First-principles data

Task: estimate the PET-MAD-S 1.6 (machine-learned potential) result for an ordered Sn₀.₂₅Si₀.₂₅Ge₀.₅(11-20) slab (space group R3m, #160) (H-passivated thin film, t = 8.3 Å).
Answer: surface energy relative to the bulk and H2 molecules 0.330 J/m²

Task: estimate the r2SCAN+D3(BJ) result for a lonsdaleite-type Sn(0001) slab (H-passivated thin film, t = 15.4 Å) (remark: doubtful: it includes the strain energy of another functional's geometry).
Answer: surface energy relative to the bulk and H2 molecules 0.446 J/m²

Task: estimate the PBEsol result for a zinc-blende SnC(1 1 0) slab (space group F-43m, #216) (H-passivated thin film, t = 8.9 Å).
Answer: surface energy relative to the bulk and H2 molecules -0.217 J/m²

Task: estimate the AM05 result for an ordered Ge₀.₄Si₀.₆(0 0 1) slab (space group C2/m, #12) (H-passivated thin film, t = 10.6 Å) (remark: doubtful: it includes the strain energy of another functional's geometry).
Answer: surface energy relative to the bulk and H2 molecules 0.317 J/m²